First-principles data

tetragonal ZrTaC2 [P4/mmm, #123] / DFT (PBE) / unit cell volume (4 atoms): 48.04 Å³
triclinic SnVO(PO4) [P-1, #2] / r2SCAN+U / unit cell volume (Z = 2): 202.7 Å³
trigonal HfZrO [P3m1, #156] / DFT (r2SCAN) / unit cell volume: 47.05 Å³ / number of atoms in the cell: 3
orthorhombic Ca2SnN2 [Cmce, #64] / DFT (r2SCAN) / unit cell volume (40 atoms): 684.8 Å³ / volume per atom: 17.12 Å³
tetragonal SrFe2P2 [I4/mmm, #139] / DFT (PBE) / unit cell volume: 165.5 Å³ / number of formula units Z: 2 / volume per atom: 16.55 Å³
tetragonal vanadia [I41, #80] / DFT (r2SCAN) / unit cell volume: 672.3 Å³ / number of formula units Z: 4 / volume per atom: 24.01 Å³
Ag3InGeO5 [Cm] / DFT (r2SCAN) / unit cell volume (120 atoms): 1609 Å³ / volume per atom: 13.41 Å³
BaNiO3-type barium titanium trisulfide / WC / unit cell volume: 221.4 Å³ / number of atoms in the cell: 10
trigonal Mg4S2SeTe [P3m1, #156] / PET-OMat-S (machine-learned potential) / unit cell volume: 212.9 Å³ / number of formula units Z: 1
monoclinic Rb2InGaS4 [P2/m, #10] / optPBE-vdW / unit cell volume: 198.1 Å³ / number of formula units Z: 1
rock-salt hafnium monocarbide / DFT (r2SCAN) / unit cell volume: 99.94 Å³ / number of formula units Z: 4
orthorhombic IrCuS4 [Cmmm, #65] / DFT (r2SCAN) / unit cell volume (12 atoms): 214.7 Å³
Sr3CuO2(O2)2 [P21/c] / r2SCAN+U+rVV10 / unit cell volume (40 atoms): 582.8 Å³ / volume per atom: 14.57 Å³
Sc2GaP [Cmcm] / DFT (r2SCAN) / unit cell volume (16 atoms): 311.4 Å³
trigonal TaVSn2S6TeSe [P3m1, #156] / rVV10 / unit cell volume (12 atoms): 277.9 Å³
tetragonal zirconium oxide / DFT (r2SCAN) / unit cell volume: 67.84 Å³ / number of atoms in the cell: 6
tetragonal ordered Ba0.5Ca1.5Ag2SeTeF2 [I4mm, #107] / hybrid DFT (HSE06) / unit cell volume: 669.2 Å³ / number of atoms in the cell: 32
orthorhombic CsHgZn3As3 [Pmm2, #25] / PET-OMAD-S (machine-learned potential) / unit cell volume: 189.6 Å³ / number of atoms in the cell: 8
triclinic C4H15B11Br6Si [P-1, #2] / rVV10 / unit cell volume: 964.0 Å³ / number of formula units Z: 2
monoclinic La4BiSbSe2 [P2/m, #10] / DFT (PBEsol) / unit cell volume (8 atoms): 246.2 Å³ / volume per atom: 30.77 Å³
Ni6ZnSb [P-6m2] / DFT (r2SCAN) / unit cell volume: 94.32 Å³ / number of atoms in the cell: 8
monoclinic calcium indium oxide [P21/m, #11] / rMS-RPBEl / unit cell volume: 206.2 Å³ / number of formula units Z: 2
monoclinic BaLiBiTe3 [P21/m, #11] / DFT (r2SCAN) / unit cell volume (12 atoms): 421.7 Å³
monoclinic BaAs2S4 [P21/c, #14] / r2SCAN+rVV10 / unit cell volume (Z = 8): 1371 Å³
WTaNbRu3 [P4mm] / MACE-MPA-0 (machine-learned potential) / unit cell volume: 94.49 Å³ / number of atoms in the cell: 6
rhombohedral Sr2AgP [R-3m, #166] / rMS-RPBEl / unit cell volume (hexagonal axes): 418.3 Å³ / number of atoms in the cell: 12
Ge3TeSe2 [C2/m] / r2SCAN+rVV10 / unit cell volume: 612.2 Å³ / number of atoms in the cell: 24
pyrochlore Cd2Ru2O7 / DFT (r2SCAN) / unit cell volume (88 atoms): 1041 Å³
monoclinic Ta2Se3 [P21/m, #11] / PET-OMat-S (machine-learned potential) / unit cell volume: 205.0 Å³ / number of atoms in the cell: 10
monoclinic ordered Sn0.5Ge0.5Se [P21/m, #11] / rev-vdW-DF2 / unit cell volume: 203.9 Å³ / number of atoms in the cell: 8
tetragonal Mn2Fe5Zn [I4/mmm, #139] / DFT (r2SCAN) (remark: doubtful: it relaxed to a cell whose proportions differ from the given one's by over 8%) / unit cell volume (Z = 2): 202.7 Å³
tetragonal VPd5As [P4/mmm, #123] / hybrid DFT (HSE06) (remark: doubtful: the cell isn't fully relaxed) / unit cell volume (7 atoms): 108.3 Å³